Computed values

triclinic C12H10O4S2 in P-1, No. 2 by r2SCAN+rVV10 → field gradient Vzz (S) 16.8 ×10²¹ V/m², field gradient's asymmetry (S) 0.60, quadrupole coupling size (S) 28.1 MHz, highest NQR line (S) 14.9 MHz
monoclinic K2Tl2IrO6 in C2/m, No. 12 by r2SCAN → field gradient Vzz (K) -3.22 ×10²¹ V/m², field gradient's asymmetry (K) 0.29, quadrupole coupling size (K) 4.70 MHz, highest NQR line (K) 2.38 MHz, field gradient Vzz (Tl) 23.5 ×10²¹ V/m², field gradient's asymmetry (Tl) 0.01
GeAsTe3 in P21/m by r2SCAN+rVV10 → field gradient Vzz (Ge) 1.09 ×10²¹ V/m², field gradient's asymmetry (Ge) 0.70, quadrupole coupling size (Ge) 5.17 MHz, highest NQR line (Ge) 0.827 MHz, field gradient Vzz (As) 3.23 ×10²¹ V/m², field gradient's asymmetry (As) 0.47
orthorhombic Ba2LaCu2CoO7 in Pmmm, No. 47 by r2SCAN+U → field gradient Vzz (Co) -12.1 ×10²¹ V/m², field gradient's asymmetry (Co) 0.52, quadrupole coupling size (Co) 123 MHz, highest NQR line (Co) 25.7 MHz